Simulation summary

crystal  space group  functional  result
CuPbCs2Cl5  Cmc2_1, orthorhombic  r2SCAN+rVV10  mean Bader basin volume V_Bader of Cs 35.9 Å3; mean Bader basin volume V_Bader of Pb 24.7 Å3; mean Bader basin volume V_Bader of Cu 17.9 Å3; mean Bader basin volume V_Bader of Cl 32.1 Å3
2H ε-GaSe  -  r2SCAN+rVV10  mean Bader basin volume V_Bader of Ga 17.2 Å3; mean Bader basin volume V_Bader of Se 31.8 Å3
Pd5MgSe  P4/mmm, tetragonal  r²SCAN  mean Bader basin volume V_Bader of Mg 5.4 Å3; mean Bader basin volume V_Bader of Pd 18.1 Å3; mean Bader basin volume V_Bader of Se 16.0 Å3
Al2Ga4Sr  Immm, orthorhombic  r²SCAN  mean Bader basin volume V_Bader of Sr 18.6 Å3; mean Bader basin volume V_Bader of Ga 24.7 Å3; mean Bader basin volume V_Bader of Al 13.9 Å3
Sr4AsS2Cl  I4/mmm, tetragonal  r2SCAN+rVV10  mean Bader basin volume V_Bader of Sr 19.5 Å3; mean Bader basin volume V_Bader of As 43.5 Å3; mean Bader basin volume V_Bader of S 37.4 Å3; mean Bader basin volume V_Bader of Cl 32.0 Å3
TlCaAsCl6  P312  r2SCAN+rVV10  mean Bader basin volume V_Bader of Tl 32.5 Å3; mean Bader basin volume V_Bader of Ca 13.2 Å3; mean Bader basin volume V_Bader of As 14.0 Å3; mean Bader basin volume V_Bader of Cl 33.5 Å3
AuAg2PSe4  I-4, tetragonal  r2SCAN+rVV10  mean Bader basin volume V_Bader of Ag 23.1 Å3; mean Bader basin volume V_Bader of Au 26.4 Å3; mean Bader basin volume V_Bader of P 15.8 Å3; mean Bader basin volume V_Bader of Se 26.8 Å3
La6SiN4  Cmcm, orthorhombic  r²SCAN  mean Bader basin volume V_Bader of La 22.5 Å3; mean Bader basin volume V_Bader of Si 33.9 Å3; mean Bader basin volume V_Bader of N 16.9 Å3
SrSn2Cl6·5H2O  C2/c, monoclinic  r2SCAN+rVV10  mean Bader basin volume V_Bader of Sr 16.6 Å3; mean Bader basin volume V_Bader of Sn 23.6 Å3; mean Bader basin volume V_Bader of O 16.7 Å3; mean Bader basin volume V_Bader of H 2.2 Å3; mean Bader basin volume V_Bader of Cl 30.6 Å3
NH4AgBr3  P-4m2, tetragonal  r²SCAN  mean Bader basin volume V_Bader of Ag 16.9 Å3; mean Bader basin volume V_Bader of N 16.6 Å3; mean Bader basin volume V_Bader of H 3.4 Å3; mean Bader basin volume V_Bader of Br 35.5 Å3
HfNiAl  P-62m  r²SCAN  mean Bader basin volume V_Bader of Hf 14.2 Å3; mean Bader basin volume V_Bader of Ni 22.0 Å3; mean Bader basin volume V_Bader of Al 10.1 Å3
BiBa2As  Cmcm, orthorhombic  r2SCAN+rVV10  mean Bader basin volume V_Bader of Ba 30.0 Å3; mean Bader basin volume V_Bader of Bi 47.2 Å3; mean Bader basin volume V_Bader of As 41.7 Å3
TbS  Fm-3m, cubic  r²SCAN  mean Bader basin volume V_Bader of Tb 16.8 Å3; mean Bader basin volume V_Bader of S 25.7 Å3
YCu8Zn3  P3m1  r²SCAN  mean Bader basin volume V_Bader of Y 14.2 Å3; mean Bader basin volume V_Bader of Cu 13.4 Å3; mean Bader basin volume V_Bader of Zn 14.3 Å3
ZnCaGe  P6_3/mmc, hexagonal  r²SCAN  mean Bader basin volume V_Bader of Ca 14.4 Å3; mean Bader basin volume V_Bader of Zn 19.6 Å3; mean Bader basin volume V_Bader of Ge 30.8 Å3
PtRbCsTe2  Imm2, orthorhombic  r2SCAN+rVV10  mean Bader basin volume V_Bader of Cs 37.5 Å3; mean Bader basin volume V_Bader of Rb 30.4 Å3; mean Bader basin volume V_Bader of Pt 28.8 Å3; mean Bader basin volume V_Bader of Te 41.8 Å3
C4H5N3O2  P2_1/c, monoclinic  r2SCAN+rVV10  mean Bader basin volume V_Bader of C 7.4 Å3; mean Bader basin volume V_Bader of H 5.5 Å3; mean Bader basin volume V_Bader of O 16.6 Å3; mean Bader basin volume V_Bader of N 13.7 Å3
La2TiPd3Sn4  P-4m2  r²SCAN  mean Bader basin volume V_Bader of La 23.6 Å3; mean Bader basin volume V_Bader of Ti 13.5 Å3; mean Bader basin volume V_Bader of Pd 23.4 Å3; mean Bader basin volume V_Bader of Sn 25.0 Å3
PbFCl-type CaHBr  -  r2SCAN+rVV10  mean Bader basin volume V_Bader of Ca 13.4 Å3; mean Bader basin volume V_Bader of H 10.4 Å3; mean Bader basin volume V_Bader of Br 34.1 Å3
hexagonal Mg2Ni  P6222  r²SCAN  mean Bader basin volume V_Bader of Mg 7.9 Å3; mean Bader basin volume V_Bader of Ni 34.4 Å3
Mo2CaO4  Cmcm, orthorhombic  r2SCAN+U  mean Bader basin volume V_Bader of Ca 11.1 Å3; mean Bader basin volume V_Bader of Mo 12.3 Å3; mean Bader basin volume V_Bader of O 12.1 Å3
RbGeSbTe3  P2_1/m, monoclinic  r2SCAN+rVV10  mean Bader basin volume V_Bader of Rb 29.2 Å3; mean Bader basin volume V_Bader of Ge 21.9 Å3; mean Bader basin volume V_Bader of Sb 24.1 Å3; mean Bader basin volume V_Bader of Te 44.5 Å3
SrLaAgTe3  C2/m  r2SCAN+rVV10  mean Bader basin volume V_Bader of Ag 24.8 Å3; mean Bader basin volume V_Bader of Sr 20.9 Å3; mean Bader basin volume V_Bader of La 23.1 Å3; mean Bader basin volume V_Bader of Te 44.0 Å3
Ba3CoSb2O9  P63/mmc  r2SCAN+U  mean Bader basin volume V_Bader of Ba 22.7 Å3; mean Bader basin volume V_Bader of Co 9.0 Å3; mean Bader basin volume V_Bader of Sb 8.9 Å3; mean Bader basin volume V_Bader of O 13.5 Å3
KVO2(SO4)·3H2O  P2_1, monoclinic  r²SCAN  mean Bader basin volume V_Bader of K 19.6 Å3; mean Bader basin volume V_Bader of V 6.7 Å3; mean Bader basin volume V_Bader of H 1.8 Å3; mean Bader basin volume V_Bader of S 3.5 Å3; mean Bader basin volume V_Bader of O 16.1 Å3
TaBi2O5F  Pca2_1, orthorhombic  r²SCAN  mean Bader basin volume V_Bader of Bi 18.1 Å3; mean Bader basin volume V_Bader of Ta 9.1 Å3; mean Bader basin volume V_Bader of O 13.1 Å3; mean Bader basin volume V_Bader of F 11.6 Å3
Zn3NbTi4  Pmmm, orthorhombic  r²SCAN  mean Bader basin volume V_Bader of Ti 12.3 Å3; mean Bader basin volume V_Bader of Nb 21.6 Å3; mean Bader basin volume V_Bader of Zn 18.9 Å3
RhLaGeO  P4/nmm, tetragonal  r²SCAN  mean Bader basin volume V_Bader of La 19.9 Å3; mean Bader basin volume V_Bader of Rh 19.8 Å3; mean Bader basin volume V_Bader of Ge 20.8 Å3; mean Bader basin volume V_Bader of O 13.6 Å3
Na3FeTe2O9  C2/m  r2SCAN+U  mean Bader basin volume V_Bader of Na 8.4 Å3; mean Bader basin volume V_Bader of Fe 7.2 Å3; mean Bader basin volume V_Bader of Te 8.2 Å3; mean Bader basin volume V_Bader of O 13.8 Å3
CsMgN2H3  Pnma, orthorhombic  r²SCAN  mean Bader basin volume V_Bader of Cs 35.0 Å3; mean Bader basin volume V_Bader of Mg 5.7 Å3; mean Bader basin volume V_Bader of N 21.2 Å3; mean Bader basin volume V_Bader of H 4.8 Å3
MgSn  Amm2  r²SCAN  mean Bader basin volume V_Bader of Mg 8.7 Å3; mean Bader basin volume V_Bader of Sn 39.3 Å3
NbHf2N3  C2/m, monoclinic  r²SCAN  mean Bader basin volume V_Bader of Hf 10.6 Å3; mean Bader basin volume V_Bader of Nb 12.3 Å3; mean Bader basin volume V_Bader of N 11.5 Å3